r2SCAN+rVV10 run on C6H3Br3O2 [No. 19] finished: mean Bader effective charge QB of C = 0.20 e, mean Bader effective charge QB of H = 0.44 e, mean Bader effective charge QB of O = -1.18 e, mean Bader effective charge QB of Br = -0.05 e
r2SCAN+U+rVV10 run on Cl17PW6 [No. 5] finished: mean Bader effective charge QB of W = 1.73 e, mean Bader effective charge QB of P = -1.17 e, mean Bader effective charge QB of Cl = -0.54 e
r²SCAN run on Y3Pd2Al4 [C2/m] finished: mean Bader effective charge QB of Y = 1.63 e, mean Bader effective charge QB of Pd = -2.24 e, mean Bader effective charge QB of Al = -0.10 e
r²SCAN run on AgGePd14 [No. 38] finished: mean Bader effective charge QB of Pd = -0.04 e, mean Bader effective charge QB of Ag = 0.14 e, mean Bader effective charge QB of Ge = 0.47 e